BaTa6O16 in Amm2 / HSE06 hybrid DFT / calculated lowest direct bandgap: 4.46 eV / calculated band gap with SOC: 3.72 eV / calculated direct band gap with SOC: 4.44 eV
As2Se2S in C2/m / HSE06 hybrid DFT / calculated lowest direct bandgap: 1.28 eV / calculated band gap with SOC: 1.09 eV; vs experimental value: As2Se2S (amorphous): optical gap 1.62 eV (298 K, glass; edge at 15% transmission, 0.178 cm thick (absorption about 8 cm-1), optical transmission)
BaAg2Te2O8 in C2, monoclinic / HSE06 hybrid DFT / calculated lowest direct bandgap: 2.78 eV
CuIn2S4 in Imma / HSE06 hybrid DFT / calculated lowest direct bandgap: 1.54 eV